Simulation summary

compound	space group	functional	L*	a* coordinate in CIELAB color space	b* coordinate in CIELAB colour space	C*_ab
cubic Rb₄CePa₃O₁₂	Im3̄m	r2SCAN meta-GGA	40	0.00	-12	12